compound & symmetry & case & method & result \\
\hline
Cu2CdSnSe2S2 & #42 & S-on-Se antisite defect, growth conditions giving the lowest defect formation energy & r²SCAN with HSE06 band edges & E_f(q = 0, E_F = E_VBM) 0.02 eV \\
Mg3AlSn2 & #65 & 119Sn Mössbauer spectrum & r2SCAN & Sn isomer shift relative to CaSnO3 or SnO2 2.29 mm/s; quadrupole splitting ΔE_Q of Sn 0.90 mm/s; zz component of the Sn electric-field-gradient tensor in its principal axis system -10.5 ×10²¹ V/m²; η of the EFG at Sn 0.40 \\